Calculated properties

We ran r²SCAN+rVV10 on Ga1 N3 Zr4 (P63/mmc) and found that its unit cell volume (Z = 2) is 223.7 Å³ and its volume per atom is 13.98 Å³.